First-principles data

r2SCAN+rVV10 gives hexagonal TaB2(0001) on an orthorhombic CaSO4(001) substrate (remark: this method failed a lab check: work of separation) an ideal work of separation (W_sep) of 0.721 J/m2.
r2SCAN+rVV10 gives Ni(111) on MoO2(−101) (tugarinovite type) (remark: this method failed its lab check) a separation work of 1.83 J/m2, a work of adhesion (capped at twice the metal surface energy) of 1.83 J/m2 and a contact angle (CA) of 105 degrees.
r2SCAN+rVV10 predicts that P63/mmc BN(0001) on R-3 Y6WO12(10-11) has an ideal work of separation (W_sep) of 0.761 J/m2, a shortest interfacial contact distance of 1.52 Å and an interface dipole barrier of 0.849 eV.
r2SCAN+rVV10 predicts that tetragonal BaNb4O6(001) on a hexagonal Ti(10-10) substrate has an ideal work of separation (W_sep) of 3.18 J/m2, a shortest interfacial contact distance of 1.95 Å and a work function of BaNb4O6 minus that of Ti of -0.64 eV.
r2SCAN+rVV10 predicts that TiO2(100) (P4_2/mnm) on a tetragonal CuPN2(101) substrate has an ideal work of separation (W_sep) of 1.33 J/m2, a shortest interfacial contact distance of 1.82 Å and an interface dipole barrier of 1.36 eV.
r2SCAN+rVV10 predicts that monoclinic HfO2(11-1) on a tetragonal Ca4Sb2O(001) substrate has an ideal work of separation (W_sep) of 0.737 J/m2, a shortest interfacial contact distance of 2.29 Å and an interface dipole barrier of -0.340 eV.
r2SCAN+rVV10 gives tetragonal CuBS2(101) on a monoclinic NiWO4(120) substrate an ideal work of separation (W_sep) of 0.78 J/m2, a shortest interfacial contact distance of 1.42 Å and an interface dipole barrier of 0.08 eV.
r2SCAN+rVV10 predicts that rhombohedral BaTiO3(11-20) on a cubic RbF(100) substrate has an ideal work of separation (W_sep) of 0.59 J/m2, a shortest interfacial contact distance of 2.17 Å and an interface dipole barrier of 2.84 eV.
r2SCAN+rVV10 gives tetragonal ZrO2(001) on a hexagonal CdSe(11-20) substrate an ideal work of separation (W_sep) of 0.562 J/m2, a shortest interfacial contact distance of 2.29 Å and an interface dipole barrier of 0.0148 eV.
r2SCAN+rVV10 predicts that orthorhombic BiNbO4(010) on an orthorhombic Bi2Al4O9(010) substrate has an ideal work of separation (W_sep) of 0.64 J/m2, a shortest interfacial contact distance of 2.17 Å and an interface dipole barrier of -0.40 eV.
r2SCAN+rVV10 predicts that tetragonal BaO2(001) on a tetragonal Cu2CdSnS4(001) substrate has an ideal work of separation (W_sep) of 0.50 J/m2, a shortest interfacial contact distance of 2.19 Å and an interface dipole barrier of -0.89 eV.
r2SCAN+rVV10 predicts that orthorhombic NiGe(101) on a trigonal SrZn2P2(0001) substrate (remark: this method failed a lab check: work of separation) has an ideal work of separation (W_sep) of 1.61 J/m2.